Simulation summary

We ran DFT-r2SCAN on a neutral S monovacancy in AgS$_2$O$_6$F$_2$ [P2$_1$/c] (Wyckoff 4e, x = 0.15, y = 0.22, z = 0.33, sulfur-rich growth conditions) and found that its ΔE$_f$ is 7.66 eV.
When wurtz-stannite Ag$_2$CdSiS$_4$ is calculated with r²SCAN with HSE06 band edges, the p-type doping limit above the VBM is 0.16 eV and the n-type pinning energy below the conduction band minimum is 0.87 eV.
When RbSbSeS [P$\bar{1}$] is calculated with r²SCAN+rVV10, the calculated smallest direct gap is 1.85 eV and the calculated band gap with SOC is 1.72 eV.
We ran r²SCAN shifted to the HSE06 gap on BiBO3 [Pna21] and found that its refractive index n along [100] at λ = 589 nm is 2.09, its refractive index n$_b$ at 589 nm is 2.16 and its n (E ∥ c, λ = 589 nm) is 2.18.